Simulation summary

| Compound | Space group | Case | Functional | Remark | Result |
|---|---|---|---|---|---|
| CoCr$_2$Se$_4$ | C2/m | - | r²SCAN | - | r.m.s. amplitude of vibration of cobalt parallel to the a axis at 298 K 0.109 angstrom; rms displacement of Co along the b axis at 298 K 0.117 angstrom; root mean square atomic displacement (Co, ∥ c, 298 K) 0.097 angstrom; r.m.s. amplitude of vibration of chromium parallel to the a axis at 298 K 0.084 angstrom; rms displacement of Cr along the b axis at 298 K 0.079 angstrom; root mean square atomic displacement (Cr, ∥ c, 298 K) 0.080 angstrom |
| ScAuGe | F$\bar{4}$3m | - | r²SCAN | - | ∂E$_g$/∂p 8.0 meV/GPa; theoretical bandgap volume deformation potential α$_V$ -0.86 eV; theoretical logarithmic volume derivative of the minimum direct bandgap -8.22 eV; inverse volume compressibility 108 GPa |
| B2 ScAl | Pm$\bar{3}$m | - | r²SCAN | - | shear modulus 47 GPa; Young's modulus (Y) 118 GPa |
| Au7Ga5 | P-1 | - | r²SCAN | - | Au 5d projected DOS at the Fermi level (states/eV per Au atom) 0.080; Ga 4s projected DOS at the Fermi level (states/eV per Ga atom) 0.11; Ga 4p projected DOS at the Fermi level (states/eV per Ga atom) 0.26 |
| YHfZr$_2$N$_4$ | R3m | - | r²SCAN | - | shortest Hf–N distance 2.26 angstrom; shortest Zr–N distance 2.29 angstrom; shortest Y–N distance 2.39 angstrom |
| HgZnS$_2$ | R3m | - | r2SCAN with the gap of HSE06, with independent particles | - | max. principal RI (λ = 1550 nm) 2.65 |
| Ag$_3$Al | R3 | - | r²SCAN | - | plasma energy ħω_p (r2SCAN) 3.57 eV; electrical resistivity of a square nanowire 8 nm wide at room temperature (r2SCAN) 51.4 μΩ·cm; r2SCAN electron-phonon resistivity at 77 K in the Ziman approximation 2.82 μΩ·cm; τ$_{Drude}$ (300 K, r2SCAN) 24.2 fs; phonon-limited (1/ρ)(dρ/dT) at room temperature from r2SCAN 0.359 % per K; maximum-to-minimum directional resistivity ratio from the r²SCAN functional 1.01 |
| NaHgAuSe$_2$ | Pccm | - | r2SCAN+rVV10 shifted to the HSE06 gap | - | theoretical offset of the absorption onset above the band gap 0.27 eV; absorption threshold for vertical transitions at α = 10 μm⁻¹ 2.83 eV; optical absorption coefficient for vertical transitions at a wavelength of 589 nm 0.00 per μm; maximum theoretical PV efficiency for a 0.5-micrometer-thick absorber (direct absorption only) 13.7 % |
| LaPtF$_7$ | P2$_1$/c | - | r²SCAN | - | C46 -18.6 GPa |
| NaSr3SbO6 | R-3c | - | r²SCAN | - | average electron effective mass 0.42 m_0 |
| MgSi(BO3)2 | R-3 | - | r²SCAN | - | theoretical minimum direct energy gap 6.93 eV |
| C$_9$H$_{20}$Cl$_4$N$_4$O$_2$Si | P2$_1$ | - | r2SCAN+rVV10 | - | occupation n_2p per C atom 2.9; centre of gravity of the occupied C 2p states with respect to the top of the valence band -5.01 eV; occupation n_2p per O atom 4.7; centre of gravity of the occupied O 2p states with respect to the top of the valence band -4.57 eV; occupation n_3p per Cl atom 5.2; centre of gravity of the occupied Cl 3p states with respect to the top of the valence band -2.27 eV |
| zircon-type ScAsO$_4$ | - | - | r2SCAN, Reuss's bound at 300 K | - | r2SCAN Reuss-averaged bulk modulus at room temperature 150.7 GPa |
| NaTiO(AsO$_4$) | P2$_1$/c | - | r²SCAN | - | ε(0) 16 |
| HfCu$_3$Zn | P2$_1$/m | - | r²SCAN | - | imaginary part of the interband dielectric function at 3 eV 11; imaginary part of the interband dielectric function at 5 eV 8.4 |
| Y$_2$Mg$_3$Au$_9$ | C222 | - | r²SCAN | - | imaginary part of the interband dielectric function at 3 eV 10; imaginary part of the interband dielectric function at 5 eV 5.6 |
| Ti$_2$CoAs | P2$_1$/m | - | r²SCAN | metallic, and in good metals electrons carry most of the heat | bulk/shear modulus ratio 1.83; longitudinal sound velocity v$_L$ 6.27 km/s; shear sound velocity 3.52 km/s; average acoustic velocity 3.92 km/s; Debye temperature 475 K; minimum lattice thermal conductivity 1.2 W m-1 K-1 |
| Nb$_4$Mo$_3$Pt | Pmmm | - | MACE-MPA-0 (machine-learned potential) | - | lowest optical phonon frequency at Γ (imaginary shown as negative) 80.78 cm-1 |
| Cu$_2$TaAl | Cm | spin-paired calculation | r²SCAN | - | mean atomic volume 14 Å³/atom |
| K$_2$Te$_3$ | Pnma | - | strained cells' stresses (r2SCAN+rVV10) | - | longitudinal modulus used as AMSET input 31 GPa |
| Sc2VC3 | Pbam | - | r²SCAN | - | C44 139 GPa; C55 116 GPa; C66 149 GPa |
| InSn | P4/mmm | - | r²SCAN | - | Re ε$_r$ at 633 nm wavelength -42; imaginary part of the dielectric constant at a wavelength of 633 nm 24 |
| Y$_4$ScIn$_2$ | R$\bar{3}$m | - | r²SCAN | - | volume-normalized absorption cross section of a small nanosphere in water (400–700 nm) 19 μm²/μm³; volume-normalized absorption cross section of a small nanosphere in water (700–1350 nm) 6.3 μm²/μm³ |
| Sr3LaFe2Ta2O12 | P1 | - | r2SCAN+U | - | ∂E$_g$/∂p -15.0 meV/GPa; theoretical bandgap volume deformation potential α$_V$ 2.41 eV; logarithmic derivative of the magnetic moment with respect to volume 0.01; inverse volume compressibility 161 GPa |
| ZrIr$_4$Zn$_2$Sn | P4/mmm | - | r²SCAN | - | Zr 4d projected DOS at the Fermi level (states/eV per Zr atom) 0.13; Ir 5d projected DOS at the Fermi level (states/eV per Ir atom) 0.25; Zn 3d projected DOS at the Fermi level (states/eV per Zn atom) 0.009; Sn 5s projected DOS at the Fermi level (states/eV per Sn atom) 0.038; Sn 5p projected DOS at the Fermi level (states/eV per Sn atom) 0.091 |
| C$_{16}$H$_{20}$Cl$_2$CuN$_8$O$_6$ | P$\bar{1}$ | - | r2SCAN+rVV10 | - | m*$_{DOS}$ (electrons) 9.0 m_0; CB effective density of states at room temperature 6.7e+20 cm^-3; spacing of the two lowest conduction bands in the spin channel of the CBM 0.54 eV; energy of the opposite-spin conduction band minimum above the CBM 0.56 eV; hole DOS effective mass 16 m_0; effective DOS N$_v$ (T = 300 K) 1.6e+21 cm^-3 |
| P4/nmm Ta2Se(001) on P4/ncc Sr3SiO5(101) | - | - | r2SCAN+rVV10 | - | shortest distance across the interface 2.14 angstrom; potential step due to the interface dipole 0.522 eV |
| Sr$_3$SbO$_6$ | R$\bar{3}$ | - | r²SCAN | - | magnitude of the O spin magnetic moment with spin-orbit coupling 0.16 μB; net spin magnetic moment including spin–orbit interaction 1.00 μB per formula unit |
| AgMg$_2$InTe$_4$ | I$\bar{4}$2m | - | r2SCAN + SOC | - | σ$_{aa}$/τ at zero doping and T = 900 K 0.00062 ×10¹⁸ per Ω m s; ratio of c-axis electrical conductivity to relaxation time at 900 K without doping 0.00049 ×10¹⁸ per Ω m s |
| Ag$_3$Hg$_2$In$_3$Te$_8$ | P$\bar{4}$ | - | SevenNet-l3i5 (machine-learned potential) | - | lowest optical phonon frequency at Γ (imaginary shown as negative) 17.61 cm-1 |
| BaMg$_3$(CO$_3$)$_4$ | R32 | - | HSE06 | - | theoretical minimum direct energy gap 6.86 eV; theoretical E$_g$^SOC 6.81 eV |
| CsLiBi$_2$Se$_4$ | Cmcm | - | r2SCAN+rVV10 | - | energy above the convex hull 21 meV atom⁻¹; cohesive energy 3.15 eV/atom; density 6.21 g cm⁻³; formation energy with SOC -0.792 eV/atom |